DFT results

compound	space group	system	method	remark	result
MnRhTeO₆	P3̄1c	-	r²SCAN+U	-	calculated Eg (insulating spin channel) 2.68 eV
SrLaMgIn	P4mm	-	r2SCAN	-	reflectance at 450 nm 55 %; reflectance at 550 nm 59 %; reflectance at 633 nm 59 %; reflectance at 650 nm 60 %
BaCu2V2O8	P-1	-	r²SCAN+U	-	2p-projected electron count per O site in the occupied bands 4.9; centroid of the occupied O 2p PDOS (E_VBM = 0) -2.52 eV
LaPd4CuGa2	R-3m	-	r2SCAN	-	density of states at the Fermi level 0.40 per eV per atom
MnPt6Ag	P4/mmm	-	r2SCAN	-	⟨V_Bader⟩(Mn) 9.5 Å^3; ⟨V_Bader⟩(Pt) 16.6 Å^3; ⟨V_Bader⟩(Ag) 13.4 Å^3
ZrMoGe	Pnma	-	r2SCAN	-	reflectance at 450 nm 51 %; reflectance at 550 nm 52 %; reflectance at 633 nm 52 %; reflectance at 650 nm 52 %
K₅H₄F	R3̄m	-	r²SCAN+D3(BJ)	-	wavenumber of the lowest-lying optical phonon at the Brillouin zone centre (negative if imaginary) 53.50 1/cm; ε∞ (isotropic average) 2.457; long-wavelength refractive index n∞ averaged over polarisation directions 1.568; Δn (ne − no) -0.009
KNaRuO₄	P2₁/m	-	r2SCAN	-	energy above hull (E_hull) 74 meV/atom; cohesive energy per atom 4.21 eV atom⁻¹; ρ 3.14 g cm⁻³
BaAgSb₂	P4/nmm	-	r²SCAN+rVV10	-	Fermi-level DOS projected onto Ba 5d orbitals (per eV per Ba atom) 0.51; Fermi-level DOS projected onto Ag 4d orbitals (per eV per Ag atom) 0.26; Fermi-level DOS projected onto Sb 5s orbitals (per eV per Sb atom) 0.019; Fermi-level DOS projected onto Sb 5p orbitals (per eV per Sb atom) 1.06
Sr₃Pd₂Sb₄	C2/m	-	r²SCAN+rVV10	-	volume-normalized absorption cross section of a small nanosphere in water (400–700 nm) 18 μm²/μm³; volume-normalized absorption cross section of a small nanosphere in water (700–1350 nm) 6.3 μm²/μm³
Al2GeS	I-42d	(110) surface, 7.9 Å film	WC	doubtful: it includes the strain energy of another functional's geometry	surface energy σ 0.71 J m⁻²
HfSnS₄	P2/m	-	r²SCAN+rVV10	-	elastic tensor component C46 1.6 GPa
Hf₆AuSb₂	P6̄2m	-	r2SCAN	-	unscreened free-electron (Drude) plasma energy 3.20 eV; minimum unscreened plasma energy over polarizations 1.55 eV; energy of the lowest plasmon mode 17.28 eV; LSPR quality factor −ε′/ε″ (λ = 633 nm) 0.04; αs (opaque sample) 45 %; luminous transmittance T_lum for a 10 nm thin film 23 %
Fe₃Pt₁₃	Amm2	-	r2SCAN	-	magnetic moment 0.95 μB per atom
CuInSn₂O₆	R3	-	PBEsol	-	mean density of states in a window of roughly ±0.2 eV centred on EF 0.707 states/eV per atom
Cu₂HgSnTe₄	I4̄2m	-	PET-MAD-S 1.6+D3(BJ) (machine-learned potential)	-	volume 29.8 Å3/atom